Calculated properties

[r2SCAN+rVV10] germanium-tellurium-selenium glass (14 at.% Ge, 39 at.% Te and 47 at.% Se) (remark: a learned potential made the glass): material density = 4.89 g/cm³